Computed values

CaCm2Te4 (space group No. 10)
functional: r2SCAN+rVV10
electron DOS mass mde: 0.63 m0
electron effective density of states (Nc) at 300 K: 1.3e+19 cm^-3
energy separation to the next conduction band of the same spin: 0.09 eV
effective mass of holes: 0.91 m0
hole DOS effective mass: 1.3 m0
300 K effective density of valence-band states NV: 3.6e+19 cm^-3

Sr6Bi3As (space group P21/c)
functional: r2SCAN+rVV10 shifted to the HSE06 gap
static refractive index n(0): 2.99
optical dielectric constant: 8.96
real part of the complex refractive index at 589 nm: 3.69
long-wavelength birefringence: 0.079
birefringence (λ = 589 nm): 0.272
direct absorption onset at α = 1 μm⁻¹: 1.02 eV

KNaTeBr6 (space group P312)
functional: DFT-HSE06
computed smallest valence-to-conduction band separation at the same k-point: 3.23 eV
computed SOC-corrected band gap: 2.83 eV
computed spin-orbit-corrected direct band-gap energy: 2.87 eV

C2/m As2Te3(001) on P-3m1 Ag2BaS2(0001)
functional: r2SCAN+rVV10
work of separation W_sep: 0.534 J m-2
shortest interfacial contact distance: 2.65 Å
interfacial dipole energy: -0.223 eV

GaMoOF2 (space group No. 123)
functional: DFT-PBEsol
computed band gap: 0.0 eV

chalcopyrite LiGaTe2 (space group I-42d)
functional: r2SCAN+rVV10 and r2SCAN
frequency of the strongest Raman-active phonon: 120 cm^-1
Raman peak area percent (strongest line): 48
Raman efficiency dS/dΩ of the most intense line: 2200 ×10⁻⁹ per cm per sr
Raman scattering efficiency integrated over the whole spectrum: 4700 ×10⁻⁹ per cm per sr
average high-frequency dielectric constant ε∞: 6.66

strontium scandium selenide SrSc2Se4 (space group No. 63)
functional: r2SCAN+rVV10
Pugh's ductility index (B/G): 1.85
compressional wave velocity: 4.84 km/s
transverse sound velocity: 2.71 km/s
average sound speed v_avg: 3.02 km/s
Debye temp.: 309 K
κL,min: 0.68 W/(m K)

intermetallic TaNb4W3 (space group No. 53)
functional: DFT-r2SCAN
Ta 5d partial density of states at the Fermi level per eV per Ta atom: 0.80
Nb 4d partial density of states at the Fermi level per eV per Nb atom: 0.87
W 5d partial density of states at the Fermi level per eV per W atom: 0.65

Rb2ErPuTe4 (space group P2/m)
functional: DFT-HSE06
remark: 4f levels left out
computed band gap: 2.0 eV

CaCu2Te2 (space group P-3m1)
functional: BEEF-vdW
remark: without LO-TO splitting
ω_max(Γ): 173 cm^-1

In2AsP (space group P-4m2)
functional: r2SCAN+rVV10
computed Kane energy EP of the lowest direct interband transition: 13.89 eV

α-WO3 (space group No. 129)
functional: DFT-HSE06
magnetic moment: 0.0 Bohr magnetons per atom

C13H10FNO4S (space group No. 7)
functional: r2SCAN+rVV10
formation energy: -0.2 eV/atom

GaAg2SbTe4 (space group No. 42)
functional: r2SCAN+rVV10
incompressibility: 35 GPa

intermetallic FeNiPt (space group No. 9)
functional: DFT-r2SCAN
⟨q_Bader⟩(Fe): 0.72 e
⟨q_Bader⟩(Ni): 0.08 e
⟨q_Bader⟩(Pt): -0.81 e

intermetallic CaMgInSn (space group No. 47), tin-119 Mössbauer spectra
functional: DFT-r2SCAN
tin isomer shift referenced to SnO2 or CaSnO3: 2.15 mm/s
Sn quadrupole splitting: -1.46 mm/s
electric field gradient Vzz at Sn: 15.8 ×10²¹ V/m²
quadrupole asymmetry parameter for tin: 0.84